Simulation summary

Compound, Symmetry, Method, Result
tetragonal Na2TlNbO4 (sodium thallium niobium oxide), I-42m, DFT (PBEsol), volume of the unit cell (16 atoms) 261.3 Å³
NaAgVF6, P1, PBE+U, volume of the unit cell (27 atoms) 416.1 Å³